Computed values

Lu3MgH6 [P-3m1] by DFT-r2SCAN → magnetic moment 0.00 μB/formula unit
vanadium(III) oxyfluoride (VOF) [#1] by r2SCAN+U → magnetic moment 0.00 μB per formula unit